Calculated properties

Calculations on Pr3TaO4Br6 [P63/m] with r²SCAN+rVV10 yield a volume of the unit cell of 619.4 Å³ and a number of formula units Z of 2.
Calculations on NbV2W9 [Immm, No. 71] with GGA-PBEsol yield a volume of the unit cell of 368.5 Å³ and a number of atoms in the cell of 24.
Calculations on TaNbN2 [P3m1, No. 156] with GGA-PBEsol yield a volume of the unit cell of 51.33 Å³ and a number of formula units Z of 1.
Calculations on Ga4P3Sb [R3m, No. 160] with GFN1-xTB (tight binding) yield a volume of the unit cell (hexagonal axes) of 575.8 Å³ and a number of formula units Z of 3.